DFT results

P63mc AlN(10-10) on Fm-3m HfN(100) by r2SCAN+rVV10 (remark: an idealized interface; this method failed its lab check) => inverse interface capacitance with frozen ions -0.5 m²/F, added equivalent oxide thickness with frozen ions -0.2 Å